Formula & Space group & Functional & Bader volume averaged over Cs sites [Å³] & Bader volume averaged over Ru sites [Å³] & Bader volume averaged over O sites [Å³] & Bader volume averaged over F sites [Å³] \\
\hline
Cs2RuO2F4 & C2/m, no. 12 & r2SCAN meta-GGA & 33.0 & 9.4 & 16.0 & 15.1 \\